* KYS2(10-14) on top of Ag2SeO4(011): r²SCAN+rVV10 with HSE06 band edges valence band discontinuity ΔEv (positive if higher in KYS2) 0.731 eV, conduction band discontinuity ΔEc (positive if higher in KYS2) 1.95 eV
* AlP(110) on top of Y3TaO7(100): r²SCAN+rVV10 with HSE06 band edges valence band discontinuity ΔEv (positive if higher in AlP) 2.00 eV, conduction band discontinuity ΔEc (positive if higher in AlP) -0.797 eV
* Si2CN4(100) on top of hexagonal CdS(11-20): r²SCAN+rVV10 with HSE06 band edges valence band discontinuity ΔEv (positive if higher in Si2CN4) -0.31 eV, conduction band discontinuity ΔEc (positive if higher in Si2CN4) 3.27 eV
* Cs2O(0001) on top of Ba2ZrO4(001): r²SCAN+rVV10 with HSE06 band edges valence band discontinuity ΔEv (positive if higher in Cs2O) 2.44 eV, conduction band discontinuity ΔEc (positive if higher in Cs2O) 0.0963 eV
* RuAl2(111) on top of YNiBi(110): r²SCAN+rVV10 with HSE06 band edges valence band discontinuity ΔEv (positive if higher in RuAl2) 0.301 eV, conduction band discontinuity ΔEc (positive if higher in RuAl2) 0.676 eV
* tetragonal HfO2(001) on top of K2HgO2(001): r²SCAN+rVV10 with HSE06 band edges valence band discontinuity ΔEv (positive if higher in HfO2) -4.70 eV, conduction band discontinuity ΔEc (positive if higher in HfO2) -1.68 eV
* K2O(111) on top of Ag3PS4(010): r²SCAN+rVV10 with HSE06 band edges valence band discontinuity ΔEv (positive if higher in K2O) 1.62 eV, conduction band discontinuity ΔEc (positive if higher in K2O) 2.54 eV
* AlN(11-20) on top of KDyS2(10-14): r²SCAN+rVV10 with HSE06 band edges (remark: 4f levels left out) valence band discontinuity ΔEv (positive if higher in AlN) -0.56 eV, conduction band discontinuity ΔEc (positive if higher in AlN) 1.92 eV